When the (010) surface of AgPtAsS2 (space group Cmc21) (ending in Ag over S) is calculated with DFT-r2SCAN, the calculated surface gap is 0.24 eV.
We ran DFT-r2SCAN on the (001) surface of CuScAs2O7 (space group C2) (ending in half a plane of O over As) and found that its calculated surface gap is 0.00 eV.